First-principles data

r²SCAN gives Na₂Au₂Sn (R3̄m) a unit cell volume (hexagonal axes, 15 atoms) of 308.0 Å³ and a volume per atom of 20.53 Å³. GGA-PBEsol predicts that rock salt lithium bromide (Fm3̄m) has a unit cell volume of 158.4 Å³ and a number of formula units Z of 4. r²SCAN predicts that magnesium metagermanate perovskite (Pnma) has a unit cell volume of 193.0 Å³, a number of atoms in the cell of 20 and a volume per atom of 9.650 Å³. rev-vdW-DF2 predicts that ZrTiSn₂S₄Se₄ (P3m1) has a unit cell volume of 284.6 Å³ and a number of atoms in the cell of 12. r²SCAN predicts that TiNbGaC (P6₃mc) has a unit cell volume of 111.7 Å³ and a number of atoms in the cell of 8. GGA-PBEsol gives Zn₄SSe₂Te (R3m) a unit cell volume (hexagonal axes, 24 atoms) of 449.1 Å³. r2SCAN+D4 gives C₈N₄S₈ (P1̄) a unit cell volume (20 atoms) of 328.6 Å³. r2SCAN+SOC gives Mg₃ZnSe₂Te₂ (Pmm2) a unit cell volume of 230.2 Å³ and a number of formula units Z of 1. GGA-PBE predicts that Pb₂BiTaO₆ (Amm2) has a unit cell volume (Z = 2) of 358.1 Å³. GGA-PBEsol gives Ag₂Ga₃Al₃ (P4̄m2) a unit cell volume of 134.8 Å³ and a number of formula units Z of 1. PET-OMat-S (machine-learned potential) gives TaVCN (P-6) a unit cell volume (Z = 3) of 129.1 Å³. MACE-MPA-0 (machine-learned potential) gives Ba2Sc2Cu2Te3Se3 (Cm) a unit cell volume of 662.5 Å³, a number of atoms in the cell of 24 and a volume per atom of 27.60 Å³. LDA gives NaBaSb (P4/nmm) a unit cell volume of 198.2 Å³, a number of atoms in the cell of 6 and a volume per atom of 33.03 Å³. PET-OMAD-S (machine-learned potential) gives TiIrRhPt (Pmmm) a unit cell volume of 56.38 Å³ and a number of formula units Z of 1. OFR2 predicts that Ta₄Pt (I4/m) has a unit cell volume of 171.6 Å³, a number of atoms in the cell of 10 and a volume per atom of 17.16 Å³. optPBE-vdW predicts that Rb₂NaCdF₆ (Fm3̄m) has a unit cell volume (40 atoms) of 693.4 Å³ and a volume per atom of 17.33 Å³. MACE-MPA-0 (machine-learned potential) gives HfNbCSn (P6₃mc) a unit cell volume of 134.5 Å³ and a number of atoms in the cell of 8. LDA gives BaScCuTe₃ (Cmcm) a unit cell volume (Z = 4) of 651.6 Å³. r²SCAN gives LiZnInS₂ (R3m) a unit cell volume (hexagonal axes, 15 atoms) of 302.2 Å³. r2SCAN+rVV10 predicts that Zr₃RhNi₂ (P4/mmm) has a unit cell volume of 99.65 Å³, a number of formula units Z of 1 and a volume per atom of 16.61 Å³. PBE+D3(BJ) gives HfPtSSe3 (P3m1) a unit cell volume of 131.9 Å³ and a number of formula units Z of 1. r²SCAN predicts that ScCu₄Al (F4̄3m) has a unit cell volume of 327.4 Å³ and a number of atoms in the cell of 24. r²SCAN predicts that A-site-ordered perovskite DyCu₃Mn₄O₁₂ has a unit cell volume (40 atoms) of 378.0 Å³. GGA-PBEsol gives TaNbWMo (P4mm) a unit cell volume of 65.60 Å³, a number of atoms in the cell of 4 and a volume per atom of 16.40 Å³. r²SCAN gives BaRh6B4 (P6/mmm) a unit cell volume of 158.2 Å³ and a number of formula units Z of 1. r²SCAN predicts that TiIn (P4/mmm) has a unit cell volume (2 atoms) of 38.74 Å³ and a volume per atom of 19.37 Å³. GGA-PBEsol gives MgCaO₂ (R3̄m) a unit cell volume (hexagonal axes) of 137.0 Å³ and a number of atoms in the cell of 12. MACE-MPA-0 (machine-learned potential) gives LaAu₂Zn₂ (I4/mmm) a unit cell volume (Z = 2) of 211.7 Å³. HSE06+D3 predicts that AuRuF₇ (P2₁/m) has a unit cell volume (Z = 2) of 287.6 Å³ and a volume per atom of 15.98 Å³. HSE gives Ir₅Tl (Cmmm) a unit cell volume of 182.0 Å³, a number of formula units Z of 2 and a volume per atom of 15.17 Å³. r²SCAN predicts that Y₂ScIrGa₃Ge₂ (Amm2) has a unit cell volume of 339.5 Å³ and a number of formula units Z of 2. r2SCAN+U predicts that KFePdF₆ (P312) has a unit cell volume (Z = 1) of 147.3 Å³.